DFT results

r2SCAN+SOC gives electrons in Ba₄B₂ON₄ (Cmce) a maximum power factor per unit relaxation time (PF/τ) at room temperature of 14 ×10¹⁰ W/(m K² s), a maximum power factor per unit relaxation time (PF/τ) at 600 K of 23 ×10¹⁰ W/(m K² s) and a maximum power factor per unit relaxation time (PF/τ) at 900 K of 31 ×10¹⁰ W/(m K² s).